Calculated properties

## La<sub>3</sub>Ga<sub>4</sub>Si<sub>6</sub> (P-3m1)
r2SCAN results
σ<sub>abs</sub>/V for a small spherical nanoparticle in water at λ = 400–700 nm: 12 μm²/μm³
σ<sub>abs</sub>/V for a small spherical nanoparticle in water at λ = 700–1350 nm: 5.6 μm²/μm³